Computed values

compound & symmetry & theory & result & experiment \\
\hline
GeSSb$_4$Te$_6$ & P-3m1 & r2SCAN+rVV10 & hole mass (in the ab plane) 0.10 m_e; hole mass (along c) 0.35 m_e & - \\
Cl$_6$KNbTl & P-31c & r2SCAN+rVV10 & hole mass (in the ab plane) 4.5 m_e; hole mass (along c) 28 m_e & - \\
Fe$_2$FrTe$_3$ & Cmcm & r2SCAN+rVV10 & hole mass (along c) 0.98 m_e; hole mass (along a) 1.2 m_e; hole mass (along b) 1.9 m_e & - \\
silver dichloride (AgCl$_2$) & C2/m & r2SCAN+rVV10 & hole mass (at 2° from c) 1.2 m_e; hole mass (along b) 1.8 m_e; hole mass (at 2° from the normal to the bc plane) 20 m_e & - \\
CaHfBr6 & P-31m & r2SCAN+rVV10 & hole mass (in the ab plane) 1.9 m_e; hole mass (along c) 6.2 m_e & - \\
AlGaSe$_4$Zn & I-4 & r²SCAN & hole mass (in the ab plane) 0.92 m_e; hole mass (along c) 0.93 m_e & - \\
Cl$_7$In$_3$Se & P3m1 & r2SCAN+rVV10 & hole mass (in the ab plane) 27 m_e; hole mass (along c) 2.3 m_e & - \\
F$_6$Li$_2$NiTl$_2$ & R-3m & r2SCAN+U & hole mass (in the ab plane) 3.6 m_e; hole mass (along c) 36 m_e & - \\
Li2Fe(CO3)2 & P21/c & r2SCAN+U & hole mass (along a) 7.8 m_e & - \\
As$_3$Cd$_2$PSn$_2$ & C2 & r2SCAN+rVV10 & hole mass (at 5° from a) 0.20 m_e; hole mass (at 5° from the normal to the ab plane) 0.40 m_e; hole mass (along b) 0.41 m_e & - \\
C$_3$HgN$_3$O$_3$Rb & Pnma & r²SCAN & hole mass (along b) 3.9 m_e; hole mass (along a) 4.4 m_e & - \\
AgS$_3$SrY & Pnma & r²SCAN & hole mass (along b) 0.46 m_e; hole mass (along c) 2.9 m_e; hole mass (along a) 3.3 m_e & - \\
CsNa2NpO5 & Immm & r²SCAN & hole mass (along b) 1.3 m_e; hole mass (along c) 2.5 m_e; hole mass (along a) 2.7 m_e & - \\
Fr2GeB4O9 & C2 & r²SCAN & hole mass (at 2° from the normal to the bc plane) 5.6 m_e & - \\
sodium yttrium oxide (NaYO$_2$) & R-3m & r²SCAN & hole mass (in the ab plane) 3.0 m_e; hole mass (along c) 3.6 m_e & - \\
C$_{10}$H$_7$ClO & Pna2$_1$ & r2SCAN+rVV10 & hole mass (along c) 3.5 m_e; hole mass (along b) 14 m_e; hole mass (along a) 32 m_e & - \\
Bi$_2$O$_{12}$Sm$_2$Ti$_3$ & I4/mmm & r²SCAN & hole mass (in the ab plane) 1.6 m_e & - \\
PtC$_6$N$_4$H$_{12}$Cl$_2$ & P-1 & r2SCAN+rVV10 & hole mass (at 4° from [10−1]) 1.2 m_e; hole mass (at 16° from [1−10]) 9.5 m_e; hole mass (at 15° from [111]) 25 m_e & - \\
AgCl$_6$KTe & P312 & r2SCAN+rVV10 & hole mass (in the ab plane) 7.8 m_e; hole mass (along c) 8.4 m_e & - \\
Cl$_{10}$NRb$_3$Ta$_2$ & I4/mmm & r2SCAN+rVV10 & hole mass (in the ab plane) 3.6 m_e; hole mass (along c) 2.8 m_e & - \\
ilmenite-type lithium tantalate & - & r²SCAN & hole mass (in the ab plane) 1.9 m_e; hole mass (along c) 4.5 m_e & - \\
Li$_4$S$_4$U & C2/m & r²SCAN & hole mass (along b) 0.67 m_e & - \\
zinc sulphide (ZnS) & P6$_3$mc & r²SCAN & hole mass (in the ab plane) 1.2 m_e; hole mass (along c) 1.6 m_e & ZnS (hexagonal): hole mass 0.49 m_e (in the basal plane, heavy hole); ZnS (wurtzite, P63mc): hole mass 1.4 m_e (along c, A valence band) \\
LaSeF & P63/mmc & r²SCAN & hole mass (in the ab plane) 1.3 m_e; hole mass (along c) 0.98 m_e & - \\
PRhTe & Pbca & r²SCAN & hole mass (along b) 0.28 m_e; hole mass (along c) 0.67 m_e; hole mass (along a) 0.89 m_e & - \\
C$_{26}$H$_{20}$N$_2$O$_2$S$_4$ & P-1 & r2SCAN+rVV10 & hole mass (along a) 1.4 m_e; hole mass (at 16° from b) 39 m_e & - \\
C$_{12}$H$_6$O$_4$·2H$_2$O & P-1 & r2SCAN+rVV10 & hole mass (at 12° from the normal to the bc plane) 7.8 m_e; hole mass (at 21° from [1−1−1]) 27 m_e & - \\
C$_5$H$_{16}$Cl$_2$O$_9$P$_2$Zn & P-1 & r2SCAN+rVV10 & hole mass (at 3° from c) 9.9 m_e; hole mass (at 17° from b) 31 m_e; hole mass (at 17° from the normal to the bc plane) 36 m_e & - \\
Cl$_8$PbPuTl$_2$ & P2/m & r2SCAN+rVV10 & hole mass (at 3° from the normal to the bc plane) 0.80 m_e; hole mass (at 3° from c) 3.0 m_e; hole mass (along b) 21 m_e & - \\
Se$_6$SiSn$_4$ & Cc & r2SCAN+rVV10 & hole mass (along a) 0.17 m_e; hole mass (normal to the ab plane) 2.4 m_e; hole mass (along b) 5.5 m_e & - \\
BiIO$_2$Zn & P2$_1$/m & r2SCAN+rVV10 & hole mass (along b) 0.53 m_e; hole mass (along c) 1.9 m_e & - \\
C$_{22}$H$_{18}$F$_4$I$_2$N$_2$S$_2$ & P-1 & r2SCAN+rVV10 & hole mass (at 10° from [10−1]) 2.0 m_e; hole mass (at 19° from [101]) 3.4 m_e; hole mass (at 2° from the normal to the ac plane) 31 m_e & - \\